Computed values

Task: estimate the DFT-r2SCAN result for V<sub>2</sub>CoGa (space group P4/mmm, tetragonal).
Answer: largest sphere-integrated spin magnetisation 1.61 μB

Q: What does DFT-r2SCAN give for Na<sub>4</sub>MgH<sub>6</sub> (space group Cc, monoclinic)?
A: The principal EFG component V<sub>zz</sub> at the Mg site is -1.47 ×10²¹ V/m², the Mg-site field-gradient asymmetry parameter is 0.11, the unsigned quadrupole coupling constant (QCC) of Mg is 7.09 MHz and the max. NQR freq. (Mg) is 2.12 MHz.

Task: estimate the evGW0@r²SCAN result for Sr<sub>2</sub>ScNbO<sub>6</sub> (space group I4/m, tetragonal).
Answer: calculated E<sub>g</sub> 5.07 eV

Q: What does DD-r²SCANH with spin-orbit coupling give for Ca2PbO4 (space group Pbam)?
A: The difference between the lowest direct and fundamental band gaps (E<sub>dir</sub> − E<sub>g</sub>) in DD-r2SCANH is 0.28 eV.

Q: What does DFT-PBEsol give for chalcopyrite ZnSiP2 (space group I-42d) (-0.8% biaxial strain in the (001) plane)?
A: The hole effective mass (harmonic mean over directions) is 0.288 mₑ, the energy relative to the unstrained structure is 1.148 meV atom⁻¹ and the average in-plane normal stress (+ tensile, − compressive) is -1.174 GPa.
In experiments on unstrained ZnSiP2 (I-42d), the hole mass is 0.4 m_e (300 K, Hall effect).

Task: estimate the DFT-r2SCAN result for CaMgIn<sub>3</sub> (space group I-4m2, tetragonal).
Answer: bulk modulus B<sub>0</sub> 44 GPa

Q: What does DFT-r2SCAN give for Fe<sub>3</sub>Co<sub>4</sub> (space group Cm, monoclinic)?
A: The nearest-neighbour Fe–Co distance is 2.42 Å.

Task: estimate the r²SCAN+rVV10 result for KEuPS<sub>4</sub> (space group Pnma, orthorhombic).
Answer: calculated E<sub>g</sub> 0.46 eV